Calculated properties

Compound	Space group	Case	Functional	Oxygen vacancy energy E_vac with the random-phase approximation (RPA) correction [eV]
Zn4Sn4O11	No. 1	neutral O vacancy (V_O)	r²SCAN with the RPA's correction	3.05